DFT-r2SCAN run on Ca2La3Rh2 [C2/m] finished: ΔH_f = -0.5 eV per atom
DFT-r2SCAN run on tetragonal ZrNi2Pt [P4/mmm] finished: CIE L* = 83, a* value = 0.00, b* (CIELAB color) = 0.00, C* value in CIELAB color space = 0.00
DFT-PBEsol run on NiAu7 [Fm-3m], neutral Au vacancy (next to 12 Au), 32-atom cell (remark: doubtful: the average over energy may be far from the value at the Fermi level itself, and can even change the other way) finished: density of electronic states g(E) within roughly 0.4 eV on either side of the Fermi level = 0.544 states/eV per atom
r²SCAN+rVV10 with HSE06 band edges run on Pt(001) on MgSiN2(100) finished: Schottky barrier to the conduction band = 3.75 eV